{"formula": "AgMg(110) on LaAlO3(10−14)", "xc": "r2SCAN+rVV10", "interfacial separation [Å]": 1.76}
{"formula": "c-silicon", "case": "substitutional Zn atom neighboring a substitutional Bi atom", "xc": "HSE", "acceptor ionization energy (−1/0) [eV]": 0.29, "(−1/0) thermodynamic transition level below the conduction band edge [eV]": 0.86}
{"formula": "RaPb3Cl8", "sg": "Pm-3m", "xc": "r2SCAN+rVV10", "principal component of the electric field gradient at the radium site [×10²¹ V/m²]": 0.00, "principal component of the electric field gradient at the lead site [×10²¹ V/m²]": -2.27, "EFG asymmetry (Pb)": 0.00, "principal component of the electric field gradient at the chlorine site [×10²¹ V/m²]": -3.96, "EFG asymmetry (Cl)": 0.00, "Cl quadrupolar coupling constant CQ (absolute value) [MHz]": 7.83}
{"formula": "YZn5", "sg": "P6/mmm", "xc": "r²SCAN", "spectral width of the indefinite-permittivity range [eV]": 0.00, "mean interband ε″ (800–2500 nm)": 35}
{"formula": "Ag2SnTeS2", "sg": "Imm2", "case": "electrons", "xc": "HSE06 + SOC", "thermopower at 600 K for a doping level of 1e+18 cm⁻³ [μV/K]": -344, "thermopower at 600 K for a doping level of 1e+19 cm⁻³ [μV/K]": -166, "thermopower at 600 K for a doping level of 1e+20 cm⁻³ [μV/K]": -87}
{"formula": "AgCu2TaS4", "sg": "P-42m", "case": "at 600 K", "xc": "r²SCAN", "phonon frequency below which 50% of the heat is carried [cm-1]": 25, "phonon frequency below which 90% of the heat is carried [cm-1]": 69}
{"formula": "Sr2YMoO6 double perovskite", "xc": "r2SCAN+U", "electron effective mass [m₀]": 1.10}
{"formula": "PS2", "sg": "C2", "xc": "r2SCAN+rVV10", "single-crystal elastic constant C44 [GPa]": 1.8, "single-crystal elastic constant C55 [GPa]": 2.1, "single-crystal elastic constant C66 [GPa]": 14.7, "single-crystal elastic constant C15 [GPa]": 0.2, "single-crystal elastic constant C25 [GPa]": 0.0, "single-crystal elastic constant C35 [GPa]": 0.1}
{"formula": "Li2MgHg4Cd", "sg": "R-3m", "xc": "r²SCAN", "interband part of Im ε(ω) at a photon energy of 0.5 eV": 68, "interband part of Im ε(ω) at a photon energy of 0.75 eV": 51, "interband part of Im ε(ω) at a photon energy of 1 eV": 57, "interband part of Im ε(ω) at a photon energy of 1.25 eV": 34, "interband part of Im ε(ω) at a photon energy of 1.5 eV": 17, "interband part of Im ε(ω) at a photon energy of 2 eV": 13}
{"formula": "BaSr2In2O6", "sg": "I4/mmm", "xc": "r²SCAN", "energy offset between the first and second valence bands [eV]": 0.01}
{"formula": "Ba2MgCu3Sn4", "sg": "P-4m2", "xc": "r²SCAN", "Bader volume averaged over Ba sites [Å3]": 26.9, "Bader volume averaged over Mg sites [Å3]": 7.6, "Bader volume averaged over Cu sites [Å3]": 19.5, "Bader volume averaged over Sn sites [Å3]": 31.8}
{"formula": "a-Si-B-Al-O (cation ratio Si:B:Al = 74:14:12)", "xc": "r2SCAN+rVV10", "remark": "a learned potential made the glass", "mass density ρm [g/cm^3]": 2.29}
{"formula": "Rb3DyHo2S6", "sg": "C2/m", "xc": "r2SCAN+rVV10", "remark": "4f levels left out", "energy above the convex hull [meV per atom]": 0.0, "crystallographic density Dx [g/cm^3]": 4.89}
{"formula": "HfPtAu", "sg": "P4/nmm", "xc": "r²SCAN", "shear modulus [GPa]": 72.1, "tensile modulus [GPa]": 192, "Poisson's coefficient ν": 0.33, "crystallographic density Dx [g/cm^3]": 17.8, "bulk modulus −V(∂P/∂V) [GPa]": 187, "elastic anisotropy (universal index)": 1.1}
{"formula": "LaPaN2Te", "sg": "I4mm", "xc": "r²SCAN", "r2SCAN gap without SOC [eV]": 1.47}
{"formula": "Sr2LiAuP2", "sg": "Pmm2", "xc": "PET-MAD-S 1.6 (machine-learned potential)", "volume per atom [A^3/atom]": 22.9}
{"formula": "Hg1201", "sg": "P4/mmm", "xc": "HSE", "largest magnitude of the magnetisation integrated over one Cu-centred atomic sphere [μB]": 0.66}
{"formula": "Sc4Ta2Al3C3", "sg": "C2/c", "xc": "r²SCAN", "nearest-neighbour bond length d(Ta–C) [Å]": 2.12, "nearest-neighbour bond length d(Sc–C) [Å]": 2.30, "shortest Al–Al distance [Å]": 2.76}
{"formula": "rock-salt cadmium selenide", "xc": "HSE06 + SOC", "300 K thermoelectric power (TEP) without doping [μV/K]": -137, "600 K thermoelectric power (TEP) without doping [μV/K]": -49, "900 K thermoelectric power (TEP) without doping [μV/K]": -26}
{"formula": "GeSi3O8", "sg": "P3221", "case": "O 1s core level", "xc": "HSE", "binding energy below the valence band edge [eV]": 527.66}
{"formula": "LaNiPdGe2", "sg": "P4/nmm", "xc": "r²SCAN", "unscreened Drude plasma energy [eV]": 4.37, "minimum Drude plasma frequency over polarization directions [eV]": 3.09, "first (lowest) plasmon energy [eV]": 15.01, "−Re(ε)/Im(ε) at a wavelength of 633 nm": 0.01, "αs (opaque sample) [%]": 43, "VLT (10 nm film) [%]": 34}
{"formula": "LiTl2ScF6", "sg": "Fm-3m", "xc": "r²SCAN", "Bader volume averaged over Li sites [Å3]": 3.4, "Bader volume averaged over Tl sites [Å3]": 24.9, "Bader volume averaged over Sc sites [Å3]": 8.0, "Bader volume averaged over F sites [Å3]": 13.9}
{"formula": "Mg2NiO3", "sg": "P-3m1", "xc": "r2SCAN+U and HSE06", "ε_inf": 3.49, "ionic contribution to the dielectric constant": 6.68, "refr. index": 1.87, "Δn": 0.032, "sub-gap reflectivity R": 0.091, "electronic polarizability [Å³ per formula unit]": 6.00}
{"formula": "CsMgScSe3", "sg": "P2_1/m", "xc": "r2SCAN+rVV10", "b-axis electron effective mass [m₀]": 0.43, "me* along a [m₀]": 2.1, "me* (⊥ ab) [m₀]": 15}
{"formula": "Rb3B6O10Cl", "sg": "R3m", "xc": "r²SCAN", "nearest-neighbour bond length d(B–O) [Å]": 1.36, "nearest-neighbour bond length d(Rb–O) [Å]": 2.85, "nearest-neighbour bond length d(Rb–Cl) [Å]": 3.34}
{"formula": "Pd4Au3Sn", "sg": "I4/mmm", "xc": "r²SCAN", "Re(ε) at 633 nm": -6.1, "imaginary part of the dielectric constant at a wavelength of 633 nm": 17}
{"formula": "Mg2Ag", "sg": "Fd-3m", "xc": "r²SCAN", "single-crystal elastic constant C11 [GPa]": 108, "single-crystal elastic constant C12 [GPa]": 33.7, "single-crystal elastic constant C44 [GPa]": 28.6}
{"formula": "LiHoSe2", "sg": "R-3m", "xc": "r²SCAN", "remark": "4f levels left out", "energy above the convex hull [meV per atom]": 0.0, "crystallographic density Dx [g/cm^3]": 5.99}
{"formula": "AgCdInSe3", "sg": "Cm", "case": "interstitial H", "xc": "r2SCAN+rVV10 with HSE06 band edges", "(0/+1) thermodynamic transition level above the valence band edge [eV]": 0.73, "donor ionization energy (0/+1) [eV]": 0.01}
{"formula": "CuGeON", "sg": "Pmc2_1", "xc": "r²SCAN", "maximum polar-mode LO frequency ωLO [cm-1]": 951}
{"formula": "Ti4MoAu3", "sg": "P4/mmm", "xc": "r²SCAN", "volume per atom [A^3/atom]": 16.8}
{"formula": "LaRuSi", "sg": "P4/nmm", "xc": "r²SCAN", "plasma frequency ωp [eV]": 3.5, "rms Fermi velocity [×10⁶ m/s]": 0.37, "D(EF) including both spins [per eV per atom]": 0.77, "λe-ph": 0.51, "λtr": 0.59, "phonon energy ħω where cumulative λtr(ω) reaches λtr/2 [meV]": 12}